Simulation summary

compound	symmetry	theory	result
SbBSe	R-3m	r²SCAN+rVV10	unit cell volume (hexagonal axes) 343.5 Å³; number of formula units Z 6; volume per atom 19.08 Å³
Na6CuAgO4	R-3	MACE-MPA-0 (machine-learned potential)	unit cell volume (hexagonal axes) 569.2 Å³; number of atoms in the cell 36; volume per atom 15.81 Å³
Hg2InBr	Cmcm	r²SCAN+rVV10	conventional cell volume 452.3 Å³; number of formula units Z 4
LaAuZn2Ge	I4mm	DFT-PBEsol	volume of the conventional unit cell (Z = 2) 196.1 Å³
Rb3YCl6	R-3	DFT (LDA)	unit cell volume (hexagonal axes) 944.3 Å³; number of formula units Z 3
CaAl2Si2-type BaCd2As2	-	r²SCAN+rVV10	volume of the conventional unit cell 136.6 Å³; number of formula units Z 1
NaBa4Sb3O12	Im-3m	B3LYP	cell volume 589.6 Å³; number of atoms in the cell 40
Zn6HgS6Se	R3m	DFT-HSE06	unit-cell volume (hexagonal axes) 890.1 Å³; number of formula units Z 3
ordered PtAl0.25Ga0.75Ge	P-43m	AM05	volume of the conventional unit cell (12 atoms) 209.5 Å³; volume per atom 17.46 Å³
ordered Ba0.5Sr0.5TiO3	Amm2	PBEsol+U	conventional cell volume 244.5 Å³; number of atoms in the cell 20
H2TeO4	P212121	MACE-MPA-0+D3(BJ) (machine-learned potential)	unit cell volume (Z = 4) 338.4 Å³
TaMnPd6	P4/mmm	OFR2	conventional cell volume 118.0 Å³; number of formula units Z 1